## CoSnP2O8 (C2/m, no. 12)
r²SCAN+U results
volume of the conventional unit cell (Z = 2): 275.3 Å³

## Ru2Si (I4/mmm, no. 139)
r2SCAN results
volume of the conventional unit cell: 77.04 Å³
number of formula units Z: 2
volume per atom: 12.84 Å³

## SnHf3 (Pm-3n, no. 223)
r2SCAN results
volume of the conventional unit cell: 172.7 Å³
number of atoms in the cell: 8
volume per atom: 21.59 Å³

## In2GeS (I-42d)
r2SCAN results
volume of the conventional unit cell (16 atoms): 445.0 Å³
volume per atom: 27.81 Å³

## CuTa2 (P21/m, no. 11)
MS-B86bl results
volume of the conventional unit cell (Z = 2): 94.49 Å³

## MnFe3(PO4)4 (Pc)
r²SCAN+U results
volume of the conventional unit cell: 550.6 Å³
number of atoms in the cell: 48
volume per atom: 11.47 Å³

## HgZn2CdSe2Te2 (Cmm2, no. 35)
r2SCAN results
volume of the conventional unit cell: 460.1 Å³
number of formula units Z: 2

## Al4Pt3Sr2Ge (P-4m2, no. 115)
r2SCAN results
volume of the conventional unit cell: 200.0 Å³
number of atoms in the cell: 10
volume per atom: 20.00 Å³

## Mg4HfZrO8 (C2/m)
r2SCAN results
volume of the conventional unit cell: 329.5 Å³
number of formula units Z: 2

## K2TeBr4 (I4/mmm, no. 139)
LDA results
volume of the conventional unit cell: 446.3 Å³
number of atoms in the cell: 14

## Se (Pm-3m, no. 221)
PET-OMAD-S (machine-learned potential) results
volume of the conventional unit cell (1 atom): 21.60 Å³

## TaOsC (P4/nmm)
r2SCAN results
volume of the conventional unit cell: 73.50 Å³
number of atoms in the cell: 6
volume per atom: 12.25 Å³

## CuBa2O3 (Immm, no. 71)
MACE-MPA-0 (machine-learned potential) results
volume of the conventional unit cell: 210.2 Å³
number of formula units Z: 2
volume per atom: 17.52 Å³

## SnWNb4C4 (P-6m2, no. 187)
r2SCAN results
volume of the conventional unit cell (10 atoms): 127.9 Å³

## ZnTe (F-43m)
r²SCAN+D3(BJ)+SOC results
volume of the conventional unit cell (Z = 4): 224.5 Å³
volume per atom: 28.06 Å³

## Al6P3Sb2As (C2, no. 5)
PBE results
volume of the conventional unit cell (Z = 2): 579.1 Å³